DFT results

Within PBEsol, Bi$_2$InRh$_3$ (P6$_3$/mcm, #193) is found to have an electrical resistivity of a square nanowire 8 nm wide at 300 K (with SOC) of 13.4 uOhm cm.